## monoclinic PtNi2Ti3 in P2/m
DFT-r2SCAN results
Bader volume averaged over Ti sites: 10.1 Å^3
Bader volume averaged over Ni sites: 16.2 Å^3
Bader volume averaged over Pt sites: 21.5 Å^3